DFT results

According to r2SCAN+rVV10 and r2SCAN, AlAgSiSe4 (space group I-4) (remark: signs depend on the cell's orientation) has an e14 of 0.19 C/m², an e15 of -0.07 C/m², an e31 of -0.06 C/m² and an e36 of 0.09 C/m².
According to r2SCAN+rVV10 and r2SCAN, AlCu2BiSe4 (space group I-42m) (remark: signs depend on the cell's orientation) has an e14 of 0.83 C/m² and an e36 of 0.20 C/m².
At the DFT (r2SCAN) level, BaSi7P10 (space group P1) (remark: signs depend on the cell's orientation) shows an e11 of 0.10 C/m², an e12 of 0.10 C/m², an e13 of -0.11 C/m², an e14 of -0.04 C/m², an e15 of 0.14 C/m² and an e16 of -0.01 C/m².
According to r2SCAN+rVV10 and r2SCAN, Ba5P2OS (space group Cmc21) (remark: signs depend on the cell's orientation) has an e15 of 0.17 C/m², an e24 of 0.25 C/m², an e31 of -0.78 C/m², an e32 of 0.83 C/m² and an e33 of -0.66 C/m².
According to DFT (r2SCAN), YCa2SbO6 (space group Pc) (remark: signs depend on the cell's orientation) has an e11 of 0.09 C/m², an e12 of 0.24 C/m², an e13 of 0.10 C/m², an e15 of 0.40 C/m², an e24 of -0.24 C/m² and an e26 of 0.05 C/m².
At the r2SCAN+rVV10 and r2SCAN level, CdZnTeSe (space group I212121) (remark: signs depend on the cell's orientation) shows an e14 of -0.09 C/m², an e25 of -0.09 C/m² and an e36 of -0.07 C/m².
At the r2SCAN and HSE06 level, Ag2MnSiS4 (space group I-42m) (remark: signs depend on the cell's orientation) shows an e14 of -0.24 C/m² and an e36 of -0.29 C/m².
At the r2SCAN+rVV10 and r2SCAN level, monocarbonate AFm (Ca4Al2(CO3)(OH)12·5H2O) (remark: signs depend on the cell's orientation) shows an e11 of 0.07 C/m², an e12 of -0.06 C/m², an e13 of -0.05 C/m², an e14 of 0.00 C/m², an e15 of -0.05 C/m² and an e16 of -0.01 C/m².
According to r2SCAN+rVV10 and r2SCAN, rhombohedral cesium triiodogermanate (remark: signs depend on the cell's orientation) has an e15 of -0.50 C/m², an e22 of 0.15 C/m², an e31 of -0.29 C/m² and an e33 of -0.64 C/m².
According to r2SCAN and HSE06, CuBaTeO6 (space group P312) (remark: signs depend on the cell's orientation) has an e14 of -0.10 C/m² and an e22 of -0.46 C/m².
At the DFT (r2SCAN) level, ZnCa3Ge5O14 (space group P321) (remark: signs depend on the cell's orientation) shows an e11 of -0.11 C/m² and an e14 of 0.13 C/m².
At the r2SCAN+rVV10 and r2SCAN level, MgBa2SbAs (space group Cmc21) (remark: signs depend on the cell's orientation) shows an e15 of -0.10 C/m², an e24 of -0.32 C/m², an e31 of -0.03 C/m², an e32 of -0.48 C/m² and an e33 of 0.73 C/m².
According to DFT (r2SCAN), NbRbB2O6 (space group Pmn21) (remark: signs depend on the cell's orientation) has an e15 of 0.10 C/m², an e24 of -0.04 C/m², an e31 of 0.57 C/m², an e32 of 0.14 C/m² and an e33 of 0.00 C/m².
According to DFT (r2SCAN), BeCd2O3 (space group Cmc21) (remark: signs depend on the cell's orientation) has an e15 of 0.41 C/m², an e24 of 0.34 C/m², an e31 of 0.63 C/m², an e32 of 0.90 C/m² and an e33 of -2.02 C/m².
At the DFT (r2SCAN) level, sodalite-type Al3Li4Ge3O12Br (remark: signs depend on the cell's orientation) shows an e14 of 0.19 C/m².
At the r2SCAN+rVV10 and r2SCAN level, Sr2B2S5 (space group P1) (remark: signs depend on the cell's orientation) shows an e21 of -0.10 C/m², an e22 of 0.03 C/m², an e23 of 0.03 C/m², an e24 of -0.05 C/m², an e25 of -0.02 C/m² and an e26 of -0.01 C/m².
At the r2SCAN+rVV10 and r2SCAN level, MgBa2AsP (space group Cmc21) (remark: signs depend on the cell's orientation) shows an e15 of -0.07 C/m², an e24 of -0.35 C/m², an e31 of -0.02 C/m², an e32 of -0.35 C/m² and an e33 of 0.45 C/m².
According to r2SCAN and HSE06, europium aluminium borate (space group C2) (remark: signs depend on the cell's orientation) has an e14 of 1.18 C/m², an e16 of -0.17 C/m², an e21 of -1.05 C/m², an e22 of 1.50 C/m², an e23 of -0.50 C/m² and an e25 of 0.67 C/m².
According to r2SCAN+rVV10 and r2SCAN, ordered Hf0.5Ti0.5S3 (space group Pm) (remark: signs depend on the cell's orientation) has an e31 of -0.03 C/m², an e32 of 0.01 C/m², an e33 of 0.11 C/m² and an e35 of 0.00 C/m².
According to DFT (r2SCAN), NbTaO5 (space group Cc) (remark: signs depend on the cell's orientation) has an e31 of -1.38 C/m², an e32 of 1.34 C/m², an e33 of 2.38 C/m² and an e35 of -1.95 C/m².
At the r2SCAN+rVV10 and r2SCAN level, Zn2HgTe3 (space group Cc) (remark: signs depend on the cell's orientation) shows an e31 of -0.02 C/m², an e32 of 0.02 C/m², an e33 of 0.03 C/m² and an e35 of 0.00 C/m².
According to DFT (r2SCAN), cesium tetraperoxotantalate(V) (space group I-42m) (remark: signs depend on the cell's orientation) has an e14 of -0.06 C/m² and an e36 of -0.21 C/m².
At the DFT (r2SCAN) level, strontium zirconium trioxide (space group P4mm) (remark: signs depend on the cell's orientation) shows an e15 of 5.68 C/m², an e31 of -0.50 C/m² and an e33 of 5.74 C/m².
At the DFT (r2SCAN) level, Al8SiO14 (space group Pmc21) (remark: signs depend on the cell's orientation) shows an e15 of -0.17 C/m², an e24 of 0.09 C/m², an e31 of -0.13 C/m², an e32 of 0.00 C/m² and an e33 of -0.01 C/m².